Formula & Space group & Theory & Remark & Result \\
\hline
Na$_2$BaZnAs$_2$ & Pmc2$_1$ & r2SCAN & - & volume of the conventional unit cell 314.3 Å³; number of formula units Z 2 \\
PtCrO$_4$ & P2/m & r2SCAN & - & cell volume 121.6 Å³; number of atoms in the cell 12; volume per atom 10.13 Å³ \\
Ga$_{12}$O$_{17}$ & P6$_3$/mmc & r2SCAN & - & unit cell volume (Z = 2) 693.1 Å³ \\
NiAu$_7$ & I4/mmm & HSE06 & - & unit cell volume 268.2 Å³; number of atoms in the cell 16 \\
tetragonal Nb$_5$Ge$_3$ & - & SCAN & - & volume of the unit cell (Z = 4) 528.0 Å³ \\
cementite (Fe3C) & Pnma & r2SCAN & - & cell volume V (16 atoms) 154.6 Å³ \\
Ce$_3$Os$_2$Ge$_7$ & Cmmm & r2SCAN & - & unit cell volume 490.1 Å³; number of atoms in the cell 24 \\
SbTe$_3$Se$_2$ & Pm & r2SCAN & - & volume of the conventional unit cell (Z = 1) 184.4 Å³ \\
MnGa$_2$MoO$_8$ & Cmmm & r2SCAN+U & - & cell volume V (24 atoms) 244.1 Å³; volume per atom 10.17 Å³ \\
Ca5VO6 & C2/m & HSE06 & not the ground state & conventional cell volume 313.3 Å³; number of atoms in the cell 24 \\
magnesium titanium trioxide (MgTiO$_3$) & P4mm & r2SCAN & - & unit cell volume (5 atoms) 62.00 Å³ \\
ZnHgSSe & R3m & MACE-MPA-0 (machine-learned potential) & - & unit cell volume (hexagonal axes) 304.1 Å³; number of formula units Z 3 \\